{"compound": "Br₂Cl₂InO₄Sc₃", "space_group": "Fmm2, No. 42", "method": "SCAN+rVV10", "remark": "doubtful", "harmonic mean of the directional hole effective masses [m₀]": 1.641}
{"compound": "Ca2Au2SeTeF2", "space_group": "P4mm", "method": "vdW-DF", "harmonic mean of the directional hole effective masses [m₀]": 0.822}
{"compound": "BrOSb", "space_group": "P4/nmm, No. 129", "system": "biaxially strained by +1.5% in the (001) plane", "method": "r2SCAN+rVV10", "harmonic mean of the directional hole effective masses [m₀]": 0.737, "E_strained − E_unstrained [meV/atom]": 4.495, "mean in-plane stress σ∥ (positive = tensile) [GPa]": 2.439}
{"compound": "Rb3NbO4", "space_group": "I-42m", "system": "+4.5% biaxial strain in the (100) plane, other dimensions held", "method": "HSE06 hybrid DFT", "remark": "doubtful", "harmonic mean of the directional hole effective masses [m₀]": 4.731}